First-principles data

At the r2SCAN meta-GGA level, the barium silicide BaSi₆ [Im3̄m] shows a mean Bader basin volume V_Bader of Ba of 28.2 Å^3 and a mean Bader basin volume V_Bader of Si of 20.9 Å^3.